Ca2LaSbO6 (P21/c) by DFT (r2SCAN) -> electron effective mass m* 0.92 m0
Y4N2Te3 (C2/m) by HLE16 -> electron effective mass m* 1.11 m0
minyulite (KAl<sub>2</sub>(PO<sub>4</sub>)<sub>2</sub>(OH)·4H<sub>2</sub>O) by r2SCAN+rVV10 -> electron effective mass m* 0.55 m0
zinc telluride (No. 181), -2% biaxial strain in the (10-10) plane by SG4 -> electron effective mass m* 0.06 m0 [experimental value: unstrained ZnTe (phase not stated): electron mass = 0.122 m_e (3.5 K, cyclotron resonance)]
InSbCl6 (P3) by r2SCAN+rVV10 -> electron effective mass m* 0.85 m0
LuRbP<sub>2</sub>S<sub>6</sub> (No. 2) by DFT (r2SCAN) -> electron effective mass m* 1.60 m0
WK<sub>4</sub>O<sub>5</sub> (No. 2) by DFT (r2SCAN) -> electron effective mass m* 1.00 m0
IrLaH<sub>6</sub> (No. 166) by vdW-DF3-opt1 -> electron effective mass m* 0.57 m0
FeSnP<sub>2</sub>O<sub>8</sub> (No. 11) by r2SCAN+U -> electron effective mass m* 0.62 m0
PaAuNaTe<sub>3</sub> (No. 11) by r2SCAN+rVV10 -> electron effective mass m* 1.00 m0
CuRhS2 (R-3m) by DFT (r2SCAN) -> electron effective mass m* 0.36 m0
C<sub>16</sub>H<sub>14</sub>CaO<sub>8</sub> (No. 15) by r2SCAN+rVV10 -> electron effective mass m* 9.70 m0
LaBaLiS<sub>3</sub> (No. 62) by r2SCAN+rVV10 -> electron effective mass m* 0.79 m0
Mg2TaNi3Bi3 (Cc) by DFT (r2SCAN) -> electron effective mass m* 0.73 m0
BaAg2SnS2Se2 (C2) by DFT (r2SCAN) -> electron effective mass m* 0.29 m0
C<sub>4</sub>H<sub>5</sub>BrClN<sub>3</sub> (No. 2), +3% biaxial strain in the (001) plane by r2SCAN+rVV10 -> electron effective mass m* 3.24 m0
NbRb<sub>2</sub>Br<sub>6</sub> (No. 139) by r2SCAN+rVV10 -> electron effective mass m* 1.50 m0
PuAc<sub>2</sub>K<sub>3</sub>O<sub>6</sub> (No. 12) by DFT (r2SCAN) -> electron effective mass m* 1.10 m0
Cu<sub>2</sub>Tl<sub>2</sub>CsF<sub>7</sub> (No. 71) by DFT (r2SCAN) -> electron effective mass m* 8.00 m0
V<sub>4</sub>YEu<sub>3</sub>O<sub>16</sub> (No. 21) by DFT (r2SCAN) -> electron effective mass m* 49.00 m0
C22H14F2 (P-1) by r2SCAN+rVV10 -> electron effective mass m* 4.60 m0
GaAl2CrS6 (C2/c) by DFT (r2SCAN) -> electron effective mass m* 1.50 m0
rubidium hydrogen selenide (No. 11) by DFT (r2SCAN) -> electron effective mass m* 0.36 m0
Sn<sub>3</sub>PO<sub>4</sub>F<sub>3</sub> (No. 146) by DFT (r2SCAN) -> electron effective mass m* 1.40 m0